a thermal average over PBEsol's bands (fitted to HSE06's, with spin-orbit coupling) gives CuBS2 (No. 122) (carriers: both) an electrons' conductivity mass on HSE06's bands of 0.420 mₑ and a holes' conductivity mass on HSE06's bands of 0.812 mₑ.
a thermal average over PBEsol's bands (fitted to HSE06's) predicts that BaAg2O2 (I41/amd) has an electrons' conductivity mass on HSE06's bands of 0.828 mₑ.